Task: estimate the r²SCAN result for La3PdGe2 (space group No. 62).
Answer: energy above the convex hull 7 meV atom⁻¹, cohesive energy 4.90 eV per atom, electronic DOS g(EF) 0.37 per eV per atom, unrenormalized Sommerfeld coefficient γ0 5.22 mJ/(mol K²) and mass density 6.73 g/cc